First-principles data

With r2SCAN+U, we obtain for Na3MnF7 (Cm) a magnetic moment of 3.00 μB/formula unit.